First-principles data

FeCoIrGa (F4̄3m) by DFT-r2SCAN → interband ε_2 at 0.5 eV 15, interband ε_2 at 0.75 eV 11, interband ε_2 at 1 eV 9.3, interband ε_2 at 1.25 eV 6.0, interband ε_2 at 1.5 eV 13, interband ε_2 at 2 eV 32